At the r2SCAN level, tetragonal Zr5AuZn4 (P4/mmm, no. 123) shows a bulk resistivity times mean free path along the axis where the product is largest of 70.9 ×10⁻¹⁶ Ω m².
At the r2SCAN level, orthorhombic Mg3Zn2In (Cmmm, no. 65) shows a bulk resistivity times mean free path along the axis where the product is largest of 8.96 ×10⁻¹⁶ Ω m².
According to r2SCAN, tetragonal NbRu2Zn (P4/mmm, no. 123) has a bulk resistivity times mean free path along the axis where the product is largest of 21.1 ×10⁻¹⁶ Ω m².
At the r2SCAN level, Sc8CoZn3 (P63mc) shows a bulk resistivity times mean free path along the axis where the product is largest of 48.3 ×10⁻¹⁶ Ω m².
At the r2SCAN level, orthorhombic Ta12Sn3Bi (Pmmm, no. 47) shows a bulk resistivity times mean free path along the axis where the product is largest of 15.3 ×10⁻¹⁶ Ω m².
At the r²SCAN+rVV10 level, orthorhombic TaTe5 (Cmcm, no. 63) shows a bulk resistivity times mean free path along the axis where the product is largest of 252 ×10⁻¹⁶ Ω m².
At the r2SCAN level, Y2In2Ga (C2/m) shows a bulk resistivity times mean free path along the axis where the product is largest of 27.1 ×10⁻¹⁶ Ω m².
According to r2SCAN, triclinic Y3RhPd (P-1, no. 2) has a bulk resistivity times mean free path along the axis where the product is largest of 30.2 ×10⁻¹⁶ Ω m².
At the r2SCAN level, monoclinic Ta3WMo (C2/m, no. 12) shows a bulk resistivity times mean free path along the axis where the product is largest of 9.46 ×10⁻¹⁶ Ω m².
According to r2SCAN, orthorhombic La3Pd4Ge2Si2 (Immm, no. 71) has a bulk resistivity times mean free path along the axis where the product is largest of 29.8 ×10⁻¹⁶ Ω m².
At the r2SCAN level, ZrPd3Zn2 (P-3m1) shows a bulk resistivity times mean free path along the axis where the product is largest of 21.2 ×10⁻¹⁶ Ω m².
According to r2SCAN, monoclinic ordered W0.3125Mo0.6875 (Pm, no. 6) has a bulk resistivity times mean free path along the axis where the product is largest of 9.03 ×10⁻¹⁶ Ω m².
At the r2SCAN level, rhombohedral Ba6RhAgAu2 (R3, no. 146) shows a bulk resistivity times mean free path along the axis where the product is largest of 66.6 ×10⁻¹⁶ Ω m².
According to r²SCAN+rVV10, orthorhombic Sr2MnAlTe5 (Cmc2_1, no. 36) has a bulk resistivity times mean free path along the axis where the product is largest of 295 ×10⁻¹⁶ Ω m² and a spin polarization of the current of 96 %.
According to r²SCAN+rVV10, FePtTe4 (P2/m) has a bulk resistivity times mean free path along the axis where the product is largest of 48.7 ×10⁻¹⁶ Ω m².
According to r2SCAN, Rh2PtSb (Immm) has a bulk resistivity times mean free path along the axis where the product is largest of 11.3 ×10⁻¹⁶ Ω m².